Calculated properties

[r²SCAN] lithium copper indium selenide (LiCuIn2Se4) (space group I-4): heat of formation = -0.8 eV per atom
[r²SCAN] calcium tantalum oxynitride (space group Pmc21): heat of formation = -2.7 eV per atom
[r²SCAN+rVV10] Cs2LiVO4 (space group Cmc21): heat of formation = -2.5 eV per atom
[r²SCAN] rock-salt HfN (space group Fm-3m): heat of formation = -1.9 eV per atom [experimental value: formation enthalpy -88.2 kcal/mol, or -1.91 eV/atom (B1, 298 K)]